Calculations on Cu₃Sn (space group Pmmn) with a learned potential, quasi-harmonic to first order, at constant pressure, on a structure that the potential relaxed and DFT didn't yield a heat capacity at constant pressure at 300 K by a learned potential of 100.0 J/(mol K). In experiments on it, the heat capacity is 101 J/(mol K) (orthorhombic Cu3Ti type).
Calculations on Tm₂Cd₆Zn (space group C2/m) with a learned potential, quasi-harmonic to first order, at constant pressure, on a structure that the potential relaxed and DFT didn't yield a heat capacity at constant pressure at 300 K by a learned potential of 228.6 J/(mol K).
Calculations on ScZr₂Sn (space group Cmcm) with a learned potential, quasi-harmonic to first order, at constant pressure, on a structure that the potential relaxed and DFT didn't yield a heat capacity at constant pressure at 300 K by a learned potential of 96.4 J/(mol K).
Calculations on FeNbO₄ (space group C2/m) with PET-OMat, quasi-harmonic to first order, at constant pressure (on a structure that the potential relaxed and DFT didn't) yield a heat capacity at constant pressure at 300 K by a learned potential of 115.8 J/(mol K).
With PET-OMat, quasi-harmonic to first order, at constant pressure, on a structure that the potential relaxed and DFT didn't, we obtain for UW₂B₆ (space group R-3m) a heat capacity at constant pressure at 300 K by a learned potential of 145.8 J/(mol K).
Calculations on Li₂MnZr₂Cl₁₂ (space group P312) with a learned potential, quasi-harmonic to first order, at constant pressure, on a structure that the potential relaxed and DFT didn't yield a heat capacity at constant pressure at 300 K by a learned potential of 408 J/(mol K).
With PET-MAD, quasi-harmonic to first order, at constant pressure (on a structure that the potential relaxed and DFT didn't), we obtain for alpha-ThSi2-type LaSi2 (space group I41/amd) a heat capacity at constant pressure at 300 K by a learned potential of 71.1 J/(mol K).
Calculations on YCuAl (space group P-62m) with a learned potential, quasi-harmonic to first order, at constant pressure, on a structure that the potential relaxed and DFT didn't yield a heat capacity at constant pressure at 300 K by a learned potential of 71.7 J/(mol K).
Calculations on SrCu₅P₃ (space group Cmcm) with a learned potential, quasi-harmonic to first order, at constant pressure, on a structure that the potential relaxed and DFT didn't yield a heat capacity at constant pressure at 300 K by a learned potential of 215.1 J/(mol K).
With a learned potential, quasi-harmonic to first order, at constant pressure, on a structure that the potential relaxed and DFT didn't, we obtain for NbV2P (space group P42/mmc) a heat capacity at constant pressure at 300 K by a learned potential of 91.2 J/(mol K).
With PET-OMAD, quasi-harmonic to first order, at constant pressure, on a structure that the potential relaxed and DFT didn't, we obtain for CaPd (space group Pm-3m) a heat capacity at constant pressure at 300 K by a learned potential of 49.6 J/(mol K).
Calculations on LaCo₄B₄ (space group P4₂/n) with a learned potential, quasi-harmonic to first order, at constant pressure, on a structure that the potential relaxed and DFT didn't yield a heat capacity at constant pressure at 300 K by a learned potential of 174.6 J/(mol K).
Calculations on K5Sr2P3 (space group P63mc) with a learned potential, quasi-harmonic to first order, at constant pressure, on a structure that the potential relaxed and DFT didn't yield a heat capacity at constant pressure at 300 K by a learned potential of 247 J/(mol K).
With PET-OMAD, quasi-harmonic to first order, at constant pressure (on a structure that the potential relaxed and DFT didn't), we obtain for Mg₂Pd₂In (space group P4/mbm) a heat capacity at constant pressure at 300 K by a learned potential of 121.0 J/(mol K).
Calculations on AuScO₂ (space group R-3m) with a learned potential, quasi-harmonic to first order, at constant pressure, on a structure that the potential relaxed and DFT didn't yield a heat capacity at constant pressure at 300 K by a learned potential of 79.2 J/(mol K).
Calculations on TiCuGa₂ (space group P4/mmm) with a learned potential, quasi-harmonic to first order, at constant pressure, on a structure that the potential relaxed and DFT didn't yield a heat capacity at constant pressure at 300 K by a learned potential of 96.0 J/(mol K).
Calculations on MnB₂O₄ (space group I-4) with PET-OMat, quasi-harmonic to first order, at constant pressure, on a structure that the potential relaxed and DFT didn't yield a heat capacity at constant pressure at 300 K by a learned potential of 101.5 J/(mol K).
Calculations on RbK₄AgSb₂ (space group R-3m) with a learned potential, quasi-harmonic to first order, at constant pressure, on a structure that the potential relaxed and DFT didn't yield a heat capacity at constant pressure at 300 K by a learned potential of 203.2 J/(mol K).
With PET-OMat, quasi-harmonic to first order, at constant pressure (on a structure that the potential relaxed and DFT didn't), we obtain for AcB₂C₂ (space group P4/mbm) a heat capacity at constant pressure at 300 K by a learned potential of 74.5 J/(mol K).
With PET-OMAD, quasi-harmonic to first order, at constant pressure (on a structure that the potential relaxed and DFT didn't), we obtain for CaZrN₂ (space group R-3m) a heat capacity at constant pressure at 300 K by a learned potential of 80.8 J/(mol K).
Calculations on TcSiP (space group Cm) with PET-OMAD, quasi-harmonic to first order, at constant pressure (on a structure that the potential relaxed and DFT didn't) yield a heat capacity at constant pressure at 300 K by a learned potential of 64.2 J/(mol K).
Calculations on SrNdBi6 (space group Fm-3m) with PET-OMat, quasi-harmonic to first order, at constant pressure (on a structure that the potential relaxed and DFT didn't) yield a heat capacity at constant pressure at 300 K by a learned potential of 218.4 J/(mol K).
With PET-OMat, quasi-harmonic to first order, at constant pressure (on a structure that the potential relaxed and DFT didn't), we obtain for Li2FeAlO4 (space group P2/m) a heat capacity at constant pressure at 300 K by a learned potential of 154.4 J/(mol K).
With a learned potential, quasi-harmonic to first order, at constant pressure, on a structure that the potential relaxed and DFT didn't, we obtain for Mg4Pd2Cu3In (space group P4/mmm) a heat capacity at constant pressure at 300 K by a learned potential of 244 J/(mol K).